Simulation summary

Calculations on MgCaTe2 (magnesium calcium telluride) (No. 123) with HISS yield a computed direct band gap of 1.803 eV, a hole effective mass (harmonic mean over directions) of 0.299 m_0, a Hill-averaged shear modulus GH of 28.62 GPa, a polycrystalline Young's modulus (Hill) of 70.72 GPa, a C11 of 81.83 GPa and a C12 of 30.65 GPa.

Calculations on KLa2AgS4 (potassium lanthanum silver sulfide) (No. 63) with r2SCAN+rVV10 yield an EFG Vzz (La) of 3.15 ×10²¹ V/m², a ηQ(La) of 0.27, a La NQCC (absolute value) of 15.7 MHz and a position of the highest-frequency peak in the lanthanum NQR spectrum of 3.34 MHz.